Simulation summary

VHI in #194 / DFT-LDA (remark: another spin order may be lower) / total magnetic moment per formula unit: 3.0 μB
CuGeSe2Br in #11 / r2SCAN+D4 / total magnetic moment per formula unit: 0.00 μB
CoVNb in #38 / r²SCAN / total magnetic moment per formula unit: 0.00 μB
SnYSr2N3 in #186 / r²SCAN / total magnetic moment per formula unit: 0.00 μB
GdAu2Si2 in P4/nmm / PBEsol+SOC (remark: another spin order may be lower) / total magnetic moment per formula unit: 6.91 μB
AlLiC in #70 / r²SCAN / total magnetic moment per formula unit: 0.00 μB
Hf2Ba3O7 in #139 / HSE06+D3 / total magnetic moment per formula unit: 0.00 μB
CoMnC2O6 in #148 / DFT-LDA (remark: not the ground state) / total magnetic moment per formula unit: 7.49 μB
rhombohedral LN in #161 / r²SCAN / total magnetic moment per formula unit: 0.00 μB
SnFe5 in #164 / DFT-LDA / total magnetic moment per formula unit: 10.61 μB
Bi2La4O9 in #1 / HSE / total magnetic moment per formula unit: 0.00 μB
Cr2SnTeO8 in Cmmm / r2SCAN+U / total magnetic moment per formula unit: 0.00 μB
LiDyPb in F-43m / r²SCAN (remark: 4f moments left out) / total magnetic moment per formula unit: 0.00 μB
Au3Cs2Sb3 in #5 / r2SCAN+rVV10 / total magnetic moment per formula unit: 0.00 μB
CuTlS in #62 / r2SCAN+rVV10 / total magnetic moment per formula unit: 0.00 μB
Sc2CrGaC in P4/mmm / r²SCAN / total magnetic moment per formula unit: 0.00 μB
MoTi2 in #139 / r²SCAN (remark: the magnetic order is undecided) / total magnetic moment per formula unit: 0.9 μB
NiAs-type chromium antimonide / DFT-LDA (remark: other calculations of this phase find no net moment) / total magnetic moment per formula unit: 2.84 μB
GdAgOS in P4/nmm / DD-r2SCANH (remark: another spin order may be lower) / total magnetic moment per formula unit: 7.0 μB
EuMn2Sb2 in P-3m1 / HSE12s (remark: not the ground state) / total magnetic moment per formula unit: 17.00 μB
L12 CrPt3 in Pm-3m / r2SCAN+SOC / total magnetic moment per formula unit: 3.03 μB
AgSeCN in R3m / r²SCAN / total magnetic moment per formula unit: 0.00 μB
AlAu4 in #198 / r²SCAN / total magnetic moment per formula unit: 0.00 μB
IrNi2Nb in #59 / r²SCAN / total magnetic moment per formula unit: 0.00 μB
Pd2Ti in #181 / GGA-PBE / total magnetic moment per formula unit: 0.00 μB
Zr3HfN4 in #221 / r²SCAN / total magnetic moment per formula unit: 0.00 μB
AgYbGe in #189 / PBE0 / total magnetic moment per formula unit: 0.00 μB
Al3Au2 in #164 / r2SCAN+rVV10 / total magnetic moment per formula unit: 0.00 μB
CrAlO2Cl2 in #25 / r2SCAN+U+rVV10 / total magnetic moment per formula unit: 0.00 μB
RuB3 in #139 / r²SCAN / total magnetic moment per formula unit: 0.00 μB
Zr3N2F6 in #189 / HSE / total magnetic moment per formula unit: 0.00 μB
Ta6V13WS38 in P-3 / r²SCAN (remark: the magnetic order is undecided) / total magnetic moment per formula unit: 15.00 μB